DFT results

r2SCAN predicts that H3 O6 P2 Rb1 [No. 2] (T/K = 300) has a phonon thermal conductivity of 1.0 W/m-K, a lattice thermal conductivity κ_pure of isotopically pure material of 1.0 W/m-K, a lattice thermal conductivity at a grain size of 100 nm of 0.99 W/m-K, a lattice thermal diffusivity α_L of 0.59 mm²/s, a heat capacity at constant volume (C_v) of 1.72 MJ/(m³ K) and a C_v-weighted anharmonic phonon linewidth as % of frequency of 6.7.

r2SCAN+rVV10 gives HgBeTe2 (mercury beryllium telluride) [No. 26] (T/K = 300) an a-axis phonon thermal conductivity κ_ph of 2.9 W/m-K, a κ_ph ∥ b of 1.7 W/m-K and a lattice thermal conductivity κ_l in the c direction of 1.8 W/m-K.